First-principles data

compound & space group & functional & result \\
\hline
HfTi$_{2}$C$_{3}$ & I4/mmm, no. 139 & DFT (r2SCAN) & unit cell volume (Z = 2) 132.0 Å³; volume per atom 11.00 Å³ \\
CaCuOS & Pmmm, no. 47 & MACE-MPA-0 (machine-learned potential) & unit cell volume (4 atoms) 66.87 Å³ \\
Al4Te4BrClI2 & P1 & HSE06+D3(BJ) & unit cell volume (12 atoms) 393.7 Å³ \\
ZnInVO$_{4}$F$_{2}$ & Pna2$_{1}$, no. 33 & DFT (r2SCAN) & unit cell volume 452.5 Å³; number of atoms in the cell 36 \\
HfZrTiSe$_{6}$ & R3, no. 146 & DFT (LDA) & unit cell volume (hexagonal axes, Z = 3) 605.9 Å³ \\
Lu$_{2}$TeS$_{2}$ & R-3m, no. 166 & DFT (r2SCAN) & unit cell volume (hexagonal axes) 419.7 Å³; number of atoms in the cell 15 \\
Li$_{2}$BaCdAs$_{2}$ & P2$_{1}$/c, no. 14 & r²SCAN+rVV10 & unit cell volume (Z = 4) 540.2 Å³ \\
titanium (Ti) & P6/mmm, no. 191 & vdW-DF3-opt1 & unit cell volume (3 atoms) 49.35 Å³; volume per atom 16.45 Å³ \\
orthorhombic CsCu$_{5}$S$_{3}$ & - & DFT (r2SCAN) & unit cell volume 337.0 Å³; number of formula units Z 2 \\
B$_{2}$Al$_{2}$NAs$_{3}$ & C2, no. 5 & hybrid DFT (HSE06) & unit cell volume 234.6 Å³; number of formula units Z 2; volume per atom 14.66 Å³ \\
HfBe$_{2}$H & P-6m2, no. 187 & rev-vdW-DF2 & unit cell volume 39.20 Å³; number of atoms in the cell 4 \\
CaIn$_{2}$Te$_{4}$ & I422, no. 97 & PET-OMat-S (machine-learned potential) & unit cell volume 489.9 Å³; number of formula units Z 2 \\